First-principles data

When RbSmS2 in R-3m is calculated with r2SCAN+rVV10 and r2SCAN, the frequency ω of the strongest infrared-active mode is 172 cm^-1, the IR intensity of the most intense mode is 1178 km/mol, the total infrared absorption intensity is 1459 km/mol and the highest polar LO phonon frequency is 289 cm^-1.
When PtSnSe4 in P2/m is calculated with r2SCAN+rVV10 and r2SCAN, the frequency ω of the strongest infrared-active mode is 135 cm^-1, the IR intensity of the most intense mode is 224 km/mol, the total infrared absorption intensity is 908 km/mol and the highest polar LO phonon frequency is 235 cm^-1.
We ran r²SCAN on Pb5Zr4TiO15 (PZT 80/20) in Cm and found that its frequency ω of the strongest infrared-active mode is 269 cm^-1, its IR intensity of the most intense mode is 4392 km/mol, its total infrared absorption intensity is 35168 km/mol and its highest polar LO phonon frequency is 741 cm^-1.
We ran r2SCAN+rVV10 and r2SCAN on BaAl2Se4 in Cccm and found that its frequency ω of the strongest infrared-active mode is 327 cm^-1, its IR intensity of the most intense mode is 771 km/mol, its total infrared absorption intensity is 1927 km/mol and its highest polar LO phonon frequency is 410 cm^-1.